| formula | space group | method | frequency of the strongest IR mode [cm^-1] | integrated intensity of the strongest infrared absorption band [km/mol] | ΣI_IR [km/mol] | maximum polar-mode LO frequency ω_LO [cm^-1] |
|---|---|---|---|---|---|---|
| MnZrSnO6 | P42nm | r2SCAN+U and HSE06 | 437 | 2808 | 11366 | 765 |
| perovskite BaHfS3 | - | r²SCAN | 116 | 691 | 4805 | 384 |
| Ag2MgGaF7 weberite | - | r²SCAN | 246 | 291 | 2483 | 596 |
| ZnSn2O5 | Cmcm | r²SCAN | 385 | 1085 | 5313 | 748 |